P-type carriers in orthorhombic Ag2STe [#36] was studied in HSE06 + spin-orbit coupling, where its 300 K Seebeck coefficient when doped to 1e+18 carriers per cubic centimeter equals -29 μV K⁻¹, its 300 K Seebeck coefficient when doped to 1e+19 carriers per cubic centimeter equals -22 μV K⁻¹, its 300 K Seebeck coefficient when doped to 1e+20 carriers per cubic centimeter equals 37 μV K⁻¹ and its 300 K Seebeck coefficient when doped to 1e+21 carriers per cubic centimeter equals 16 μV K⁻¹. Electrons in the conduction band of monoclinic Br3OPa [#12] was studied in r2SCAN + spin-orbit coupling (remark: The electrons are so heavy that they may hop rather than move in bands, which the calculation assumes), where its 300 K Seebeck coefficient when doped to 1e+18 carriers per cubic centimeter equals -811 μV K⁻¹, its 300 K Seebeck coefficient when doped to 1e+19 carriers per cubic centimeter equals -612 μV K⁻¹, its 300 K Seebeck coefficient when doped to 1e+20 carriers per cubic centimeter equals -413 μV K⁻¹ and its 300 K Seebeck coefficient when doped to 1e+21 carriers per cubic centimeter equals -205 μV K⁻¹. Within r2SCAN + spin-orbit coupling, p-type carriers in tetragonal Pt4Sb4Ti3 [#121] (remark: The undoped crystal's own electrons and holes change the coefficient by 10 μV/K or more up to 10¹⁹ per cm³ at 900 K, and the second set's often at heavier doping and lower temperature too. Those values hang on the gap, and on giving electrons and holes the same relaxation time. HSE06 gives these bands a gap of 1.37 eV) is found to have a 300 K Seebeck coefficient when doped to 1e+18 carriers per cubic centimeter of 630 μV K⁻¹, a 300 K Seebeck coefficient when doped to 1e+19 carriers per cubic centimeter of 434 μV K⁻¹, a 300 K Seebeck coefficient when doped to 1e+20 carriers per cubic centimeter of 247 μV K⁻¹ and a 300 K Seebeck coefficient when doped to 1e+21 carriers per cubic centimeter of 93 μV K⁻¹. Within HSE06 + spin-orbit coupling, p-type carriers in monoclinic Ba2CaO6W [#12] is found to have a 300 K Seebeck coefficient when doped to 1e+18 carriers per cubic centimeter of 783 μV K⁻¹, a 300 K Seebeck coefficient when doped to 1e+19 carriers per cubic centimeter of 585 μV K⁻¹, a 300 K Seebeck coefficient when doped to 1e+20 carriers per cubic centimeter of 387 μV K⁻¹ and a 300 K Seebeck coefficient when doped to 1e+21 carriers per cubic centimeter of 193 μV K⁻¹. Within HSE06 + spin-orbit coupling, electrons in the conduction band of rhombohedral Ag2F6Pt [#148] is found to have a 300 K Seebeck coefficient when doped to 1e+18 carriers per cubic centimeter of -766 μV K⁻¹, a 300 K Seebeck coefficient when doped to 1e+19 carriers per cubic centimeter of -568 μV K⁻¹, a 300 K Seebeck coefficient when doped to 1e+20 carriers per cubic centimeter of -370 μV K⁻¹ and a 300 K Seebeck coefficient when doped to 1e+21 carriers per cubic centimeter of -178 μV K⁻¹. Electrons in the conduction band of orthorhombic AgBaSe2TeY [#63] was studied in r2SCAN + spin-orbit coupling, where its 300 K Seebeck coefficient when doped to 1e+18 carriers per cubic centimeter equals -485 μV K⁻¹, its 300 K Seebeck coefficient when doped to 1e+19 carriers per cubic centimeter equals -289 μV K⁻¹, its 300 K Seebeck coefficient when doped to 1e+20 carriers per cubic centimeter equals -114 μV K⁻¹ and its 300 K Seebeck coefficient when doped to 1e+21 carriers per cubic centimeter equals -28 μV K⁻¹. Within HSE06 + spin-orbit coupling, electrons in the conduction band of tetragonal AgCl3Cs [#139] is found to have a 300 K Seebeck coefficient when doped to 1e+18 carriers per cubic centimeter of -5 μV K⁻¹, a 300 K Seebeck coefficient when doped to 1e+19 carriers per cubic centimeter of -5 μV K⁻¹, a 300 K Seebeck coefficient when doped to 1e+20 carriers per cubic centimeter of -5 μV K⁻¹ and a 300 K Seebeck coefficient when doped to 1e+21 carriers per cubic centimeter of -9 μV K⁻¹. Within HSE06 + spin-orbit coupling, electrons in the conduction band of barite (BaO4S) is found to have a 300 K Seebeck coefficient when doped to 1e+18 carriers per cubic centimeter of -400 μV K⁻¹, a 300 K Seebeck coefficient when doped to 1e+19 carriers per cubic centimeter of -210 μV K⁻¹, a 300 K Seebeck coefficient when doped to 1e+20 carriers per cubic centimeter of -67 μV K⁻¹ and a 300 K Seebeck coefficient when doped to 1e+21 carriers per cubic centimeter of -42 μV K⁻¹. Electrons in antifluorite Rb2Se [Fm-3m] was studied in HSE06 + spin-orbit coupling, where its 300 K Seebeck coefficient when doped to 1e+18 carriers per cubic centimeter equals -351 μV K⁻¹, its 300 K Seebeck coefficient when doped to 1e+19 carriers per cubic centimeter equals -166 μV K⁻¹ and its 300 K Seebeck coefficient when doped to 1e+20 carriers per cubic centimeter equals -47 μV K⁻¹. Within r2SCAN + spin-orbit coupling, electrons in the conduction band of tetragonal BrF4K [#140] is found to have a 300 K Seebeck coefficient when doped to 1e+18 carriers per cubic centimeter of -542 μV K⁻¹, a 300 K Seebeck coefficient when doped to 1e+19 carriers per cubic centimeter of -345 μV K⁻¹, a 300 K Seebeck coefficient when doped to 1e+20 carriers per cubic centimeter of -163 μV K⁻¹ and a 300 K Seebeck coefficient when doped to 1e+21 carriers per cubic centimeter of -48 μV K⁻¹. Electrons in Ti3B4 [Immm] was studied in HSE06 + spin-orbit coupling, where its 300 K Seebeck coefficient when doped to 1e+18 carriers per cubic centimeter equals 0 μV K⁻¹, its 300 K Seebeck coefficient when doped to 1e+19 carriers per cubic centimeter equals 0 μV K⁻¹, its 300 K Seebeck coefficient when doped to 1e+20 carriers per cubic centimeter equals 0 μV K⁻¹ and its 300 K Seebeck coefficient when doped to 1e+21 carriers per cubic centimeter equals -1 μV K⁻¹. P-type carriers in tetragonal Ag2La2O2SeTe [#99] was studied in HSE06 + spin-orbit coupling, where its 300 K Seebeck coefficient when doped to 1e+18 carriers per cubic centimeter equals 424 μV K⁻¹, its 300 K Seebeck coefficient when doped to 1e+19 carriers per cubic centimeter equals 235 μV K⁻¹, its 300 K Seebeck coefficient when doped to 1e+20 carriers per cubic centimeter equals 97 μV K⁻¹ and its 300 K Seebeck coefficient when doped to 1e+21 carriers per cubic centimeter equals 49 μV K⁻¹. Within r2SCAN + spin-orbit coupling, electrons in the conduction band of triclinic FeP3 [#2] (remark: The undoped crystal's own electrons and holes change the coefficient by 10 μV/K or more up to 10¹⁸ per cm³ at 600 K and up to 10¹⁹ at 900 K, and the second set's often at heavier doping and lower temperature too. Those values hang on the gap, and on giving electrons and holes the same relaxation time. r2SCAN usually makes a gap too narrow) is found to have a 300 K Seebeck coefficient when doped to 1e+18 carriers per cubic centimeter of -633 μV K⁻¹, a 300 K Seebeck coefficient when doped to 1e+19 carriers per cubic centimeter of -436 μV K⁻¹, a 300 K Seebeck coefficient when doped to 1e+20 carriers per cubic centimeter of -246 μV K⁻¹ and a 300 K Seebeck coefficient when doped to 1e+21 carriers per cubic centimeter of -92 μV K⁻¹. P-type carriers in monoclinic O4ScV [#13] was studied in r2SCAN + spin-orbit coupling, where its 300 K Seebeck coefficient when doped to 1e+18 carriers per cubic centimeter equals 621 μV K⁻¹, its 300 K Seebeck coefficient when doped to 1e+19 carriers per cubic centimeter equals 423 μV K⁻¹, its 300 K Seebeck coefficient when doped to 1e+20 carriers per cubic centimeter equals 233 μV K⁻¹ and its 300 K Seebeck coefficient when doped to 1e+21 carriers per cubic centimeter equals 77 μV K⁻¹. Electrons in the conduction band of pyrostilpnite (Ag3S3Sb) was studied in HSE06 + spin-orbit coupling, where its 300 K Seebeck coefficient when doped to 1e+18 carriers per cubic centimeter equals -558 μV K⁻¹, its 300 K Seebeck coefficient when doped to 1e+19 carriers per cubic centimeter equals -363 μV K⁻¹, its 300 K Seebeck coefficient when doped to 1e+20 carriers per cubic centimeter equals -189 μV K⁻¹ and its 300 K Seebeck coefficient when doped to 1e+21 carriers per cubic centimeter equals -68 μV K⁻¹. Within r2SCAN + spin-orbit coupling, p-type carriers in trigonal Ba3CaGe2O6 [#164] is found to have a 300 K Seebeck coefficient when doped to 1e+18 carriers per cubic centimeter of 511 μV K⁻¹, a 300 K Seebeck coefficient when doped to 1e+19 carriers per cubic centimeter of 315 μV K⁻¹, a 300 K Seebeck coefficient when doped to 1e+20 carriers per cubic centimeter of 140 μV K⁻¹ and a 300 K Seebeck coefficient when doped to 1e+21 carriers per cubic centimeter of 41 μV K⁻¹.